First-principles data

Compound; Method; Remark; Result
amorphous germanium-tellurium-sulfur (27 at.% Ge, 38 at.% Te and 35 at.% S); r2SCAN with HSE06's shift; "a learned potential made the glass; this method failed a lab check: Tauc gap, between like materials"; calculated optical band gap Eg from the Tauc plot 0.841 eV
a-Zr-Sc-Ta-Y-O (cation ratio Zr:Sc:Ta:Y = 43:29:18:10); r2SCAN with HSE06's shift; a learned potential made the glass; "calculated optical band gap Eg from the Tauc plot 5.06 eV; RI at 633 nm 2.113"
a-Zn-Si-W-O (cation ratio Zn:Si:W = 52:30:18); r2SCAN with HSE06's shift; a learned potential made the glass; "calculated optical band gap Eg from the Tauc plot 4.163 eV; RI at 633 nm 1.800"
amorphous Zr54Al46 oxide; r2SCAN with HSE06's shift; a learned potential made the glass; "calculated optical band gap Eg from the Tauc plot 5.335 eV; RI at 633 nm 1.987"
a-Si28.3Al10.5O39.2N22; r2SCAN with HSE06's shift; a learned potential made the glass; "calculated optical band gap Eg from the Tauc plot 5.401 eV; RI at 633 nm 1.735"
amorphous silicon-selenium (17 at.% Si and 83 at.% Se); r2SCAN with HSE06's shift; "a learned potential made the glass; this method failed a lab check: Tauc gap, between like materials"; calculated optical band gap Eg from the Tauc plot 1.763 eV
a-Si33.6Al7.4O20.7N38.4; r2SCAN with HSE06's shift; a learned potential made the glass; "calculated optical band gap Eg from the Tauc plot 4.85 eV; RI at 633 nm 1.883"
amorphous Si88B12 oxynitride with 51% N; r2SCAN with HSE06's shift; a learned potential made the glass; "calculated optical band gap Eg from the Tauc plot 5.276 eV; RI at 633 nm 1.760"
a-Hf-Ti-Si-Al-O (cation ratio Hf:Ti:Si:Al = 42:24:19:15); r2SCAN with HSE06's shift; a learned potential made the glass; "calculated optical band gap Eg from the Tauc plot 4.346 eV; RI at 633 nm 1.979"
a-Si-Mg-Li-O (cation ratio Si:Mg:Li = 50:40:10); r2SCAN with HSE06's shift; a learned potential made the glass; "calculated optical band gap Eg from the Tauc plot 5.996 eV; RI at 633 nm 1.565"
amorphous Al68Mg32 oxide; r2SCAN with HSE06's shift; a learned potential made the glass; "calculated optical band gap Eg from the Tauc plot 5.049 eV; RI at 633 nm 1.670"
amorphous germanium-tellurium-sulfur (38 at.% Ge, 24 at.% Te and 38 at.% S); r2SCAN with HSE06's shift; "a learned potential made the glass; this method failed a lab check: Tauc gap, between like materials"; calculated optical band gap Eg from the Tauc plot 0.968 eV
a-Al-Zn-Si-P-O (cation ratio Al:Zn:Si:P = 42:28:24:6); r2SCAN with HSE06's shift; a learned potential made the glass; "calculated optical band gap Eg from the Tauc plot 4.753 eV; RI at 633 nm 1.656"
a-Zr-Hf-La-O (cation ratio Zr:Hf:La = 53:26:21); r2SCAN with HSE06's shift; a learned potential made the glass; "calculated optical band gap Eg from the Tauc plot 5.239 eV; RI at 633 nm 2.126"
amorphous Ge31Ga11Se58; r2SCAN with HSE06's shift; "a learned potential made the glass; this method failed a lab check: Tauc gap, between like materials"; calculated optical band gap Eg from the Tauc plot 1.31 eV
a-Si-Sr-O (cation ratio Si:Sr = 70:30); r2SCAN with HSE06's shift; a learned potential made the glass; "calculated optical band gap Eg from the Tauc plot 6.181 eV; RI at 633 nm 1.572"
a-Si38.6Y2O17.8N41.6; r2SCAN with HSE06's shift; a learned potential made the glass; "calculated optical band gap Eg from the Tauc plot 4.783 eV; RI at 633 nm 1.914"
a-Al-Mg-Si-O (cation ratio Al:Mg:Si = 68:23:9); r2SCAN with HSE06's shift; a learned potential made the glass; "calculated optical band gap Eg from the Tauc plot 5.405 eV; RI at 633 nm 1.658"
amorphous indium-antimony-selenium (18 at.% In, 24 at.% Sb and 58 at.% Se); r2SCAN with HSE06's shift; "a learned potential made the glass; this method failed a lab check: Tauc gap, between like materials"; calculated optical band gap Eg from the Tauc plot 1.402 eV